Simulation summary

Calculations on ZrAg3F7 (Cm, #8) with r2SCAN yield a density ρ of 5.691 g/cm³, an average nearest-neighbor distance of 2.145 Å, a cell length a of 7.727 Å, a c of 6.272 Å, a conventional unit-cell parameter β of 120.0 degrees and a ⟨d_NN⟩ (Zr site, 7-fold coordination) of 2.071 Å. Calculations on alpha-MgCl2 with HSE06 yield a calculated E_g of 6.97 eV. In the lab, it shows a band gap of 9.2 eV. Calculations on Ga2In5P5As2 (R3m, #160) (under biaxial strain of +1.5% in the (0001) plane) with HSE06 (remark: without LO-TO splitting) yield a highest phonon wavenumber at q = 0 (without LO–TO splitting) of 367 1/cm. With HSE06, we obtain for Re2Hf2SrBa3O12 (Pn-3m, #224) a calculated E_g of 1.63 eV. Calculations on TlKRb2F6 (P21/c, #14) with r2SCAN yield a principal EFG component V_zz at the Rb site of -2.36 ×10²¹ V/m², an electric field gradient asymmetry η at the rubidium nucleus of 0.08, an absolute value of eQV_zz/h at the rubidium nucleus of 7.63 MHz, a highest ν_NQR(Rb) of 3.82 MHz, a principal EFG component V_zz at the K site of -0.41 ×10²¹ V/m² and an electric field gradient asymmetry η at the potassium nucleus of 0.74. Calculations on HgBe4Te4 (R3m) with r2SCAN yield an enthalpy of formation of -0.37 eV per atom. With r2SCAN, we obtain for Ga2In4Ca (P4/nbm, #125) a 5s-projected electron count per In site in the occupied bands of 1.1, a DOS-weighted average of E − E_F over occupied In 5s states of -5.43 eV, a 5p-projected electron count per In site in the occupied bands of 1.9, a DOS-weighted average of E − E_F over occupied In 5p states of -3.41 eV, a 4s-projected electron count per Ga site in the occupied bands of 1.1 and a DOS-weighted average of E − E_F over occupied Ga 4s states of -6.97 eV. With rVV10, we obtain for MnSeTe (P3m1) a calculated E_g of 0.00 eV.